At the DFT-r2SCAN level, MnNi2Pt (P4/mmm) shows a shortest Mn–Ni distance of 2.61 Å and a shortest Ni–Pt distance of 2.61 Å.